{"compound": "PdAgZnGa", "space_group": "F-43m", "method": "DFT (r2SCAN)", "shear modulus [GPa]": 29.0, "elastic modulus [GPa]": 81.1, "Poisson's ratio": 0.40, "crystal density [g cm⁻³]": 9.68, "bulk modulus [GPa]": 132, "universal elastic anisotropy index": 6.5}
{"compound": "hexagonal Co2Ge (11-20) surface", "space_group": "P63/mmc", "method": "DFT (r2SCAN)", "remark": "perhaps lowered by a distortion", "γ_surf [J m-2]": 1.41}
{"compound": "BaCaVO(PO4)2", "space_group": "P21/c", "method": "r2SCAN+U", "shear modulus [GPa]": 40, "elastic modulus [GPa]": 103}
{"compound": "cubic Pt3Al", "system": "+1% equibiaxial strain in (111)", "method": "AM05", "calculated band gap [eV]": 0.00}
{"compound": "SrGdO2F", "space_group": "Pnma", "method": "hybrid DFT (HSE06)", "calculated E_g (direct) [eV]": 4.79}
{"compound": "BaYCuTe3", "space_group": "Cmcm", "method": "DFT (r2SCAN)", "Fröhlich binding energy for holes [meV]": 19, "binding energy E_b of the Frohlich electron polaron [meV]": 22}
{"compound": "Pd3Ga", "space_group": "P63/mmc", "system": "on the lattice of Pd3Al", "method": "hybrid DFT (HSE06)", "calculated band gap [eV]": 0.00}
{"compound": "BaMgAgGa", "space_group": "R3m", "system": "+3.6% strain applied along the [0001] axis", "method": "DFT (r2SCAN)", "remark": "doubtful", "E_strain [meV per atom]": 5.930}
{"compound": "Ba12PtAu6", "space_group": "R-3", "method": "DFT (r2SCAN)", "bulk modulus B_0 [GPa]": 21}
{"compound": "HfCl2IBr", "space_group": "Pc", "method": "r2SCAN+rVV10", "reciprocal of the direction-averaged inverse hole effective mass [m₀]": 1.832, "mixing energy relative to HfCl2Br2 and HfCl2I2 in the P2/c structure [meV per atom]": 4.184}
{"compound": "Mg4P6N12Se", "space_group": "I-43m", "method": "DFT (r2SCAN)", "mean Bader charge on magnesium atoms [e]": 1.72, "mean Bader charge on phosphorus atoms [e]": 3.66, "mean Bader charge on nitrogen atoms [e]": -2.27, "mean Bader charge on selenium atoms [e]": -1.64}
{"compound": "Ga2I3", "space_group": "P21/c", "method": "r2SCAN+rVV10", "shear modulus [GPa]": 6.9, "elastic modulus [GPa]": 17.5, "Poisson's ratio": 0.27, "crystal density [g cm⁻³]": 4.70, "bulk modulus [GPa]": 12.5, "universal elastic anisotropy index": 0.60}